Computed values

[r2SCAN meta-GGA] monoclinic Ca3YSc2Pt6 (C2): unit-cell volume (24 atoms) = 505.5 Å³
[SevenNet-l3i5 (machine-learned potential)] rhombohedral SrCdS2O8 (R-3): unit-cell volume (hexagonal axes, 36 atoms) = 474.9 Å³
[PET-MAD-S 1.6 (machine-learned potential)] Ruddlesden-Popper barium orthostannate: unit-cell volume (Z = 2) = 230.1 Å³
[r2SCAN meta-GGA] orthorhombic K3AgGe4 (Pmmn): unit-cell volume = 490.1 Å³, number of formula units Z = 2, volume per atom = 30.63 Å³